In$_2$SbSe (No. 123), at the lattice parameters of In$_2$SbTe by PET-OMAD-S (machine-learned potential) -> lowest optical-branch frequency at the BZ center (negative for an imaginary mode) -39.81 1/cm
ScRh$_2$In (No. 225) by MACE-MPA-0 (machine-learned potential) -> lowest optical-branch frequency at the BZ center (negative for an imaginary mode) 153.7 1/cm
ordered NbAs$_{0.25}$P$_{0.75}$ (No. 25), (001)-plane biaxial strain: -4.5%, cell clamped out of plane by PET-MAD-S 1.6 (machine-learned potential) -> lowest optical-branch frequency at the BZ center (negative for an imaginary mode) 82.64 1/cm
ZrTaSi (I4/mmm), +3% shear strain between [001] and [100] by HSE12 -> lowest optical-branch frequency at the BZ center (negative for an imaginary mode) 137.5 1/cm
L12 FePd$_3$ by PET-OMat-S (machine-learned potential) -> lowest optical-branch frequency at the BZ center (negative for an imaginary mode) 128.9 1/cm
NaO$_3$ (sodium ozonide) (No. 4), pressurized to 10 GPa by r2SCAN (remark: doubtful: the cells may differ in a second way, such as a distortion that only some of them made, so their differences needn't come from the stated change) -> lowest optical-branch frequency at the BZ center (negative for an imaginary mode) 133.6 1/cm
KIrS$_2$ (No. 160), -1.5% axial strain in the [0001] direction by r2SCAN -> lowest optical-branch frequency at the BZ center (negative for an imaginary mode) 111.6 1/cm
Ta$_3$S$_2$ (No. 139), at the lattice parameters of V$_3$S$_2$ by rVV10 (remark: doubtful: a control may not isolate what it is meant to, or may not be quite as described) -> lowest optical-branch frequency at the BZ center (negative for an imaginary mode) 90.74 1/cm
YGa$_3$N$_4$ (No. 25), at the lattice parameters of InGa$_3$N$_4$ by GFN1-xTB (tight binding) -> lowest optical-branch frequency at the BZ center (negative for an imaginary mode) 42.58 1/cm
trigonal elemental selenium, +4.5% axial strain in the [11$\bar{2}$0] direction by rev-vdW-DF2 -> lowest optical-branch frequency at the BZ center (negative for an imaginary mode) 118.0 1/cm
TiSi (P4/mmm) by rev-vdW-DF2 -> lowest optical-branch frequency at the BZ center (negative for an imaginary mode) 210.5 1/cm
Nb$_2$Co (No. 140) by r2SCAN -> lowest optical-branch frequency at the BZ center (negative for an imaginary mode) 133.9 1/cm
ordered Mg$_{0.5}$Zn$_{0.5}$Se$_{0.25}$Te$_{0.75}$ (No. 8), at the lattice parameters of Mg$_2$Zn$_2$STe$_3$ by r2SCAN -> lowest optical-branch frequency at the BZ center (negative for an imaginary mode) 40.31 1/cm, average high-frequency dielectric constant 6.047, static refractive index n(0) averaged over directions 2.459
LaSi$_2$TaO$_8$ (No. 82) by r2SCAN -> lowest optical-branch frequency at the BZ center (negative for an imaginary mode) 99.87 1/cm
CoPtCu (No. 129) by HSE06 -> lowest optical-branch frequency at the BZ center (negative for an imaginary mode) 60.23 1/cm
FePd$_2$Cu (No. 123), ε = +1.5% along [001], all other strain components zero by HSE06 (remark: doubtful: the cells may be in different spin or electronic states, so their differences needn't come from the stated change) -> lowest optical-branch frequency at the BZ center (negative for an imaginary mode) -138.2 1/cm
HfNb$_2$ (No. 65) by HSE06 -> lowest optical-branch frequency at the BZ center (negative for an imaginary mode) 70.93 1/cm
Ti2CuPd5 (I4/mmm) by PBEsol -> lowest optical-branch frequency at the BZ center (negative for an imaginary mode) 86.00 1/cm
CuC$_2$NH$_2$Br (No. 2), under biaxial strain of -1.2% in the (010) plane by r2SCAN+D3(BJ) -> lowest optical-branch frequency at the BZ center (negative for an imaginary mode) 45.25 1/cm
Mo$_2$RhCo (No. 47), ε = +3.6% along [001], all other strain components zero by r2SCAN -> lowest optical-branch frequency at the BZ center (negative for an imaginary mode) 133.5 1/cm
BaZn$_2$GaSi (No. 107) by PET-OMat-S (machine-learned potential) -> lowest optical-branch frequency at the BZ center (negative for an imaginary mode) 70.03 1/cm
TaRuIrAl (Pmmm) by vdW-DF-cx -> lowest optical-branch frequency at the BZ center (negative for an imaginary mode) 83.66 1/cm
thortveitite-type indium pyrosilicate, -1% axial strain in the [001] direction by PET-MAD-S 1.6 (machine-learned potential) -> lowest optical-branch frequency at the BZ center (negative for an imaginary mode) 106.2 1/cm
NiCoO$_2$ (No. 166), (0001)-plane biaxial strain: +3.6%, cell clamped out of plane by HSE06 -> lowest optical-branch frequency at the BZ center (negative for an imaginary mode) 199.2 1/cm
TaTi$_2$SiC$_4$ (No. 156), ε = -2.4% along [0001], all other strain components zero by HSE06 -> lowest optical-branch frequency at the BZ center (negative for an imaginary mode) 85.24 1/cm
InSbCl$_6$ (No. 149) by vdW-DF-cx -> lowest optical-branch frequency at the BZ center (negative for an imaginary mode) 33.97 1/cm
Na$_2$HgSiS$_2$Se$_2$ (No. 5) by r2SCAN -> lowest optical-branch frequency at the BZ center (negative for an imaginary mode) 42.15 1/cm, average high-frequency dielectric constant 5.542, static refractive index n(0) averaged over directions 2.354
MgScIrCu (No. 216) by HSE06 -> lowest optical-branch frequency at the BZ center (negative for an imaginary mode) 109.5 1/cm
Hf$_5$ZrO$_6$ (No. 174) by PBEsol -> lowest optical-branch frequency at the BZ center (negative for an imaginary mode) 129.8 1/cm
magnesium metasilicate post-perovskite by PBEsol -> lowest optical-branch frequency at the BZ center (negative for an imaginary mode) 208.8 1/cm, average κ$_L$ at 300 K 16.43 W m⁻¹ K⁻¹, lattice thermal conductivity (κ$_{xx}$ + κ$_{yy}$ + κ$_{zz}$)/3 at 300 K with one isotope per element 16.72 W m⁻¹ K⁻¹ [measured: MgSiO3 (enstatite, Pbca): thermal conductivity = 4.34 W/(m K) (293 K)]
GeF4 (I-43m), at 3 GPa by PBEsol+D3(BJ) -> lowest optical-branch frequency at the BZ center (negative for an imaginary mode) 127.9 1/cm
In4AlPAs4 (Imm2) by PET-OMat-S (machine-learned potential) -> lowest optical-branch frequency at the BZ center (negative for an imaginary mode) 44.92 1/cm